First-principles data

With r²SCAN, we obtain for magnesium manganese arsenide (MgMn5As4) (Aea2, orthorhombic) a net moment of 0.00 μB/formula unit. Calculations on MnFe3Pt3Ni (Pmm2) with v2-sregTM (remark: another spin order may be lower) yield a net moment of 13.91 μB/formula unit. Calculations on the Fe-Pt-Ni compound Fe2PtNi9 (P-3m1, trigonal) with PW91 (remark: another spin order may be lower) yield a net moment of 12.01 μB/formula unit. Calculations on titanium tungsten germanide (Ti2WGe2) (P4/mbm, tetragonal) with r²SCAN yield a net moment of 0.00 μB/formula unit. With PBE, we obtain for the Ti-Mo-Al compound Ti4Mo2Al3 (P-31m, trigonal) a net moment of 0.00 μB/formula unit. With r²SCAN, we obtain for rhenium cobalt silicide (ReCoSi) (Cmcm, orthorhombic) a net moment of 0.00 μB/formula unit. Calculations on LiAlSiO4 (I-4, tetragonal) with r²SCAN yield a net moment of 0.00 μB/formula unit. With r²SCAN, we obtain for Au2CdIn (Pm) a net moment of 0.00 μB/formula unit.